[MACE-MPA-0 (machine-learned potential)] MnPd₂In [#225], biaxial ε_∥ = -1.5%, (001) plane: energy difference ΔE with respect to the unstrained lattice = -0.519 meV atom⁻¹, average of the two in-plane principal stresses (tension taken as positive) = 0.326 GPa
[r²SCAN+U and HSE06] CuNi₂TeO₆ [#1] (remark: signs depend on the cell's orientation): piezoelectric strain coefficient d31 = -1.1 pC/N, piezoelectric strain coefficient d32 = 1.5 pC/N, piezoelectric strain coefficient d33 = 0.2 pC/N, piezoelectric strain coefficient d34 = -11.8 pC/N, piezoelectric strain coefficient d35 = 1.3 pC/N, piezoelectric strain coefficient d36 = -1.4 pC/N
[PET-OMAD-S (machine-learned potential)] RbNa₂Sc₃Te₆ [#8]: atomic volume = 30.2 Å³/atom
[r2SCAN meta-GGA] Y2MnPt3Al4 [P-4m2]: N(E_F) including spin-orbit coupling = 0.51 per eV per atom, cohesive energy including spin-orbit coupling = 5.14 eV/atom
[r²SCAN+rVV10] BaSrCdBiAs [#36]: incompressibility = 37 GPa
[r²SCAN+rVV10] Cs₂LiYbAt₆ [#225] (remark: One compound that might be among its lowest competing phases, Yb6At13 (structure by analogy, space group P-1, with 38 atoms in its primitive cell), went uncalculated, so the energy above the hull may be too low): energy above the ground-state hull = 17 meV atom⁻¹
[r²SCAN+D3(BJ)] InGa3Te3S [P3m1], +2% biaxial strain in the (0001) plane: lowest ω_opt(Γ) (< 0 if imaginary) = 17.67 cm⁻¹
[r²SCAN+rVV10 with HSE06 band edges] P4/ncc Sr3SiO5(110) on R3m MoS2(0001): valence band discontinuity ΔE_v (positive if higher in Sr₃SiO₅) = 0.09 eV, conduction band discontinuity ΔE_c (positive if higher in Sr₃SiO₅) = 4.30 eV
[r2SCAN meta-GGA] K₂Li₂CeO₄ [#12]: energy separation between the two highest valence bands = 0.04 eV
[r²SCAN + spin-orbit coupling] Ba₂Cu₂HfSe₅ [#12], n-type carriers (remark: The undoped crystal's own electrons and holes change the coefficient by 10 μV/K or more up to 10¹⁸ per cm³ at 300 K, up to 10¹⁹ at 600 K and up to 10²⁰ at 900 K, and the second set's often at heavier doping and lower temperature too. Those values hang on the gap, and on giving electrons and holes the same relaxation time. r2SCAN usually makes a gap too narrow. HSE06 gives these bands a gap of 0.67 eV): S at carrier concentration 1e+18 cm⁻³ and T = 900 K = -74 uV/K, S at carrier concentration 1e+19 cm⁻³ and T = 900 K = -107 uV/K, S at carrier concentration 1e+20 cm⁻³ and T = 900 K = -194 uV/K, S at carrier concentration 1e+21 cm⁻³ and T = 900 K = -59 uV/K
[r2SCAN meta-GGA] Ag₂TiAl [#99]: volumetric mass density = 7.25 g/cm^3, E_compound − E_competing phases = 38 meV atom⁻¹, atomization energy per atom = 3.69 eV/atom, electronic density of states at the Fermi level N(E_F) = 0.36 per eV per atom
[r²SCAN+SOC] HfAu₂Al(101̄0) [#194], d_slab = 11.4 Å: theoretical electronic band gap = 0.00 eV